{"compound": "CrMoTe4", "space_group": "P1", "method": "r2SCAN+rVV10", "C11 [GPa]": 42.1, "C12 [GPa]": 22.8, "C13 [GPa]": 24.6, "C22 [GPa]": 73.8, "C23 [GPa]": 12.1, "C33 [GPa]": 80.2}
{"compound": "triclinic FeCuCsF6", "space_group": "P-1", "method": "r2SCAN+U", "largest magnetic moment from the spin density integrated over an atomic sphere [μB]": 4.05}